Simulation summary

formula  symmetry  theory  result  observed
BaPtTeO6  P312, #149  r2SCAN  electronic part of the relative permittivity (εel) 4.02; lattice contribution to the static dielectric constant 5.27; optical refractive index 2.01; linear birefringence 0.337; electronic zero-frequency reflectivity R(0) 0.112; electronic polarisability 16.7 Å³ per formula unit  -
CaV4O8  C2/m, #12  HSE06  electronic part of the relative permittivity (εel) 4.54; optical refractive index 2.13; linear birefringence 0.714; electronic zero-frequency reflectivity R(0) 0.131; electronic polarisability 21.3 Å³ per formula unit  -
CsHoS2  P63/mmc, #194  r²SCAN and r²SCAN+rVV10  electronic part of the relative permittivity (εel) 4.68; lattice contribution to the static dielectric constant 6.61; optical refractive index 2.16; linear birefringence 0.118; electronic zero-frequency reflectivity R(0) 0.135; electronic polarisability 14.8 Å³ per formula unit  -
Rb2CuCl3  Pnma  HSE06  electronic part of the relative permittivity (εel) 2.69; optical refractive index 1.64; linear birefringence 0.034; electronic zero-frequency reflectivity R(0) 0.059; electronic polarisability 14.3 Å³ per formula unit  -
tetragonal AgGaS2  -  PBE0  electronic part of the relative permittivity (εel) 5.61  electronic permittivity 5.7 (chalcopyrite)
LuGaO3  P63cm, #185  HSE06  electronic part of the relative permittivity (εel) 3.73; optical refractive index 1.93; linear birefringence 0.008; electronic zero-frequency reflectivity R(0) 0.101; electronic polarisability 6.71 Å³ per formula unit  -
kurgantaite SrCaB5O9Cl·H2O  -  HSE06  electronic part of the relative permittivity (εel) 2.70; optical refractive index 1.64; linear birefringence 0.031; electronic zero-frequency reflectivity R(0) 0.059; electronic polarisability 18.0 Å³ per formula unit  -
GaSi3C3N  Pm, #6  r2SCAN  electronic part of the relative permittivity (εel) 6.26; lattice contribution to the static dielectric constant 3.90; optical refractive index 2.50; linear birefringence 0.060; electronic zero-frequency reflectivity R(0) 0.184; electronic polarisability 12.8 Å³ per formula unit  -